First-principles data

compound; symmetry; method; result
BaZr3O4F6; Fm-3m, cubic; DFT (r2SCAN); "per-atom electron population of the occupied Ba(5p) states 5.9; normalized first moment of the occupied Ba 5p projected density of states about the VBM -9.60 eV; per-atom electron population of the occupied Zr(4d) states 1.6; normalized first moment of the occupied Zr 4d projected density of states about the VBM -3.60 eV; per-atom electron population of the occupied O(2p) states 5.0; normalized first moment of the occupied O 2p projected density of states about the VBM -1.87 eV"
ScMgGa4; Immm, orthorhombic; DFT (r2SCAN); "per-atom electron population of the occupied Sc(3d) states 2.0; scandium 3d band centre (filled states only, Fermi level at zero) -1.84 eV; per-atom electron population of the occupied Ga(4s) states 1.1; gallium 4s band centre (filled states only, Fermi level at zero) -7.07 eV; per-atom electron population of the occupied Ga(4p) states 2.4; gallium 4p band centre (filled states only, Fermi level at zero) -3.77 eV"
CsMgAcF6; Imma, orthorhombic; DFT (r2SCAN); "per-atom electron population of the occupied Cs(5p) states 5.9; normalized first moment of the occupied Cs 5p projected density of states about the VBM -4.35 eV; per-atom electron population of the occupied Ac(6d) states 0.8; normalized first moment of the occupied Ac 6d projected density of states about the VBM -2.00 eV; per-atom electron population of the occupied Ac(5f) states 0.4; normalized first moment of the occupied Ac 5f projected density of states about the VBM -1.48 eV"
BiNiPtO6; P42nm, tetragonal; r2SCAN+U; "per-atom electron population of the occupied Bi(6s) states 1.1; normalized first moment of the occupied Bi 6s projected density of states about the VBM -9.46 eV; per-atom electron population of the occupied Bi(6p) states 1.1; normalized first moment of the occupied Bi 6p projected density of states about the VBM -4.89 eV; per-atom electron population of the occupied Ni(3d) states 8.1; normalized first moment of the occupied Ni 3d projected density of states about the VBM -2.93 eV"
C12H12AgCuN3O7; P-1, triclinic; r2SCAN+rVV10; "per-atom electron population of the occupied O(2p) states 4.6; normalized first moment of the occupied O 2p projected density of states about the VBM -4.19 eV; per-atom electron population of the occupied N(2p) states 3.0; normalized first moment of the occupied N 2p projected density of states about the VBM -5.33 eV; per-atom electron population of the occupied H(1s) states 0.6; normalized first moment of the occupied H 1s projected density of states about the VBM -5.19 eV"
CsCu2I2Cl; P21/m, monoclinic; r2SCAN+rVV10; "per-atom electron population of the occupied Cs(5p) states 6.0; normalized first moment of the occupied Cs 5p projected density of states about the VBM -8.45 eV; per-atom electron population of the occupied Cu(3d) states 9.9; normalized first moment of the occupied Cu 3d projected density of states about the VBM -1.44 eV; per-atom electron population of the occupied I(5p) states 5.5; normalized first moment of the occupied I 5p projected density of states about the VBM -3.08 eV"
LaPdPtGa; P-6m2, hexagonal; DFT (r2SCAN); "per-atom electron population of the occupied Pt(5d) states 9.0; platinum 5d band centre (filled states only, Fermi level at zero) -3.54 eV; per-atom electron population of the occupied Ga(4s) states 1.2; gallium 4s band centre (filled states only, Fermi level at zero) -7.01 eV; per-atom electron population of the occupied Ga(4p) states 2.1; gallium 4p band centre (filled states only, Fermi level at zero) -3.24 eV"
Mg4RhPt3; I4/mmm, tetragonal; DFT (r2SCAN); "per-atom electron population of the occupied Rh(4d) states 8.9; rhodium 4d band centre (filled states only, Fermi level at zero) -2.05 eV; per-atom electron population of the occupied Pt(5d) states 9.4; platinum 5d band centre (filled states only, Fermi level at zero) -3.39 eV"